Simulation summary

r2SCAN+U gives Sm2Gd2Cu2TiO10 [P2_1/c, No. 14] a unit cell volume of 419.6 Å³ and a number of atoms in the cell of 34.
mBEEF predicts that AuCu [P-6m2] has a unit cell volume of 28.97 Å³ and a number of atoms in the cell of 2.
EAM (force field) gives MoAg [Pm-3m] a unit cell volume of 32.85 Å³ and a number of formula units Z of 1.
r2SCAN+rVV10 predicts that BiSnTe3 [P-31m] has a unit cell volume (Z = 2) of 362.8 Å³ and a volume per atom of 36.28 Å³.
r2SCAN+rVV10 gives Ba3SnTeS4 [Cmcm] a unit cell volume of 1122 Å³, a number of atoms in the cell of 36 and a volume per atom of 31.17 Å³.
PET-OMat-S (machine-learned potential) gives In3Ga2AsSb4 [R3m, No. 160] a unit-cell volume (hexagonal axes, 30 atoms) of 975.8 Å³.
PET-OMat-S (machine-learned potential) gives Ti2NbHfSi4 [Pmmm, No. 47] a cell volume V of 126.9 Å³, a number of atoms in the cell of 8 and a volume per atom of 15.86 Å³.
LDA predicts that Cd6SSe5 [P3m1] has a unit cell volume (12 atoms) of 316.2 Å³.
r2SCANh gives HfPtGe [P63mc] a unit cell volume (24 atoms) of 452.9 Å³ and a volume per atom of 18.87 Å³.
SevenNet-l3i5+D3(BJ) (machine-learned potential) predicts that Sr2SiPtO6 [I4/m, No. 87] has a volume of the unit cell (20 atoms) of 225.6 Å³ and a volume per atom of 11.28 Å³.
r2SCAN gives MgMnO3 [R3c, No. 161] a unit cell volume (hexagonal axes, 30 atoms) of 282.0 Å³.
LDA predicts that CuIn2SbSe2 [I-4m2] has a conventional cell volume (Z = 2) of 316.4 Å³ and a volume per atom of 26.37 Å³.
PET-OMAD-S (machine-learned potential) predicts that Ti4Pt4Sn3Si [Amm2, No. 38] has a unit cell volume of 448.6 Å³ and a number of formula units Z of 2.
r2SCAN+rVV10 predicts that Zr2SiSe6 [P2_1/m, No. 11] has a cell volume V of 463.3 Å³, a number of formula units Z of 2 and a volume per atom of 25.74 Å³.
PBEsol gives Hg2Zn3S4Se [R3m, No. 160] a cell volume V (hexagonal axes) of 668.0 Å³, a number of atoms in the cell of 30 and a volume per atom of 22.27 Å³.
SCAN predicts that TiVMoN3 [P3m1] has a volume of the unit cell (Z = 1) of 56.10 Å³.
SevenNet-0 (machine-learned potential) predicts that GeSiO4 [C222_1, No. 20] has a volume of the conventional unit cell of 368.6 Å³ and a number of formula units Z of 4.
r2SCAN+rVV10 gives ZrTiN2Cl2 [Pmm2, No. 25] a volume of the unit cell (6 atoms) of 108.8 Å³ and a volume per atom of 18.13 Å³.
r2SCAN predicts that Ra2ZnTeO6 [Fm-3m] has a unit-cell volume of 567.6 Å³, a number of formula units Z of 4 and a volume per atom of 14.19 Å³.
PBE gives Pd4SeS7 [R3] a volume of the conventional unit cell (hexagonal axes) of 649.8 Å³, a number of atoms in the cell of 36 and a volume per atom of 18.05 Å³.
r2SCAN gives Ca2V2O7 [C2/m, No. 12] a volume of the conventional unit cell of 323.4 Å³ and a number of atoms in the cell of 22.
HSE06+D3 gives C10H17 [P-1] a cell volume (54 atoms) of 427.7 Å³.
r2SCAN+rVV10 gives Tl2NpCl4F2 [C2/m, No. 12] a cell volume V of 451.1 Å³, a number of atoms in the cell of 18 and a volume per atom of 25.06 Å³.
PBE predicts that w-BN [P63mc] has a conventional cell volume (Z = 2) of 23.86 Å³ and a volume per atom of 5.964 Å³.